We ran r2SCAN+rVV10 on Nb3SeI3Br4 (space group P3m1) (remark: without LO-TO splitting) and found that its top zone-centre optical mode is 323 cm^-1.
When cubic Hf3MoC4 (hafnium molybdenum carbide) (space group Pm-3m) is calculated with r2SCAN (remark: without LO-TO splitting), the top zone-centre optical mode is 585 cm^-1.
When Al(SO4)(OH) (space group C2/c) is calculated with r2SCAN (remark: without LO-TO splitting), the top zone-centre optical mode is 3739 cm^-1.
We ran SevenNet-l3i5 (machine-learned potential) on monoclinic ordered Mg0.25Cd0.25Hg0.5S (space group Cm) (remark: without LO-TO splitting) and found that its top zone-centre optical mode is 307 cm^-1.
When orthorhombic LiSi2N3 (space group Cmc21) is calculated with r2SCAN (remark: without LO-TO splitting), the top zone-centre optical mode is 1079 cm^-1.
We ran r2SCAN on CuInAl3GaS8 (space group R3m) (remark: without LO-TO splitting) and found that its top zone-centre optical mode is 425 cm^-1.
We ran r2SCAN+U on Ba2CaCuFe2F14 (space group C2/c) (remark: without LO-TO splitting) and found that its top zone-centre optical mode is 564 cm^-1.
We ran rigid-ion Morse (force field) on rhombohedral nickel metasilicate (space group R-3) (-1.5% axial strain in the [0001] direction) (remark: without LO-TO splitting) and found that its top zone-centre optical mode is 939 cm^-1.